Calculated properties

crystal, symmetry, case, functional, remark, result, observed
AlN(0001) contacted by IrSn, -, -, r2SCAN with HSE06 band edges, this method failed its lab check, electron barrier 2.82 eV; hole barrier 2.79 eV, -
RhSbS4, C2/m, -, r2SCAN + SOC, "The undoped crystal's own electrons and holes change the coefficient by 10 μV/K or more up to 10¹⁸ per cm³ at 900 K, and the second set's often at heavier doping and lower temperature too. Those values hang on the gap, and on giving electrons and holes the same relaxation time. r2SCAN usually makes a gap too narrow. HSE06 gives these bands a gap of 1.69 eV", undoped Seebeck coefficient (600 K) 371 μV/K; undoped Seebeck coefficient (900 K) 244 μV/K, -
Cu2GeSe3(010) deposited on SrTiO3(110), -, -, r2SCAN+rVV10, -, work of separation 1.06 J/m²; shortest distance across 1.83 Å; interface dipole 1.03 eV, -
GaPt2Hf2Sb, "I-42d, no. 122", -, r2SCAN + SOC, "The undoped crystal's own electrons and holes change the coefficient by 10 μV/K or more up to 10¹⁸ per cm³ at 900 K, and the second set's often at heavier doping and lower temperature too. Those values hang on the gap, and on giving electrons and holes the same relaxation time. HSE06 gives these bands a gap of 1.20 eV", "undoped conductivity over relaxation time (a, 600 K) 0.00050 ×10¹⁸ per Ω m s; undoped conductivity over relaxation time (a, 900 K) 0.024 ×10¹⁸ per Ω m s; undoped conductivity over relaxation time (c, 600 K) 0.00045 ×10¹⁸ per Ω m s; undoped conductivity over relaxation time (c, 900 K) 0.021 ×10¹⁸ per Ω m s", -
SrNa2SeS, "P-3m1, no. 164", "(4,4) superlattice", DFT-HSE06, -, density 3.101 g/cm³; mean distance to the nearest neighbour 2.873 Å; lattice constant a 4.526 Å; lattice constant c 29.55 Å; mean distance from Se to its 7 nearest neighbours 2.996 Å; mean distance from S to its 7 nearest neighbours 2.927 Å, -
Rb4LaCe3S8, R-3m, at 600 K, r2SCAN+rVV10, -, cubic forces at classical thermal displacements percent of harmonic 27; four phonon percent of heat carrying phonons scattering 15, -
In3Hg2Na3Te8, "P-4, no. 81", -, DFT-PBEsol, -, volume 37 Å³/atom, -
super-tetragonal FeBiO3, -, -, PBEsol+U, has imaginary modes; without LO-TO splitting, highest zone-center phonon 620 cm-1, "FeBiO3 (R3c): highest zone-centre phonon = 598.84 cm⁻¹ (E mode, highest Raman-active mode)"
K2B4O5(OH)4·H2O, "P-1, no. 2", -, DFT-r2SCAN, -, formation energy -2.0 eV/atom, -
Ti2HfSrO7, "I-4m2, no. 119", gap: G0W0, the Bethe-Salpeter equation (on r2SCAN's bands), -, binding energy of the lowest singlet exciton by the Bethe-Salpeter equation 0.390 eV; separation of the first bright exciton from the lowest singlet 61 meV; separation of the lowest singlet from the first that isn't dark 61 meV; total oscillator strength of the first bright exciton 2.18 per nm³; best-polarised oscillator strength of the first bright exciton 3.3 per nm³; height of the lowest singlet exciton above the lowest triplet 28.0 meV, -
TlAlGeS3, P21/m, "Tl vacancy, in the growth that favours it most", r2SCAN with HSE06 band edges, -, formation energy with Fermi level at valence band top (charge 0) -0.10 eV; formation energy with Fermi level at valence band top (charge -1) -0.09 eV, -
Ba3NI3, "C2/m, no. 12", -, r2SCAN+rVV10, -, hole mass (at 5° from a) 3.5 m_e; hole mass (at 5° from the normal to the ab plane) 4.8 m_e; hole mass (along b) 38 m_e, -
Sn3Pt7, "C2/m, no. 12", -, DFT-r2SCAN, -, mean interband ε2 from 800 to 2500 nm 35, -
FeMg10O11, "P-1, no. 2", -, r2SCAN+U, -, magnetic moment 0.2 μB/atom, -
Rb2CoPdO4, Amm2, -, r2SCAN+U, -, hole mass (along a) 2.3 m_e, -
ScLuO3(0001) surface, "R-3, no. 148", -, DFT-r2SCAN, -, surface energy 1.7 J/m2, -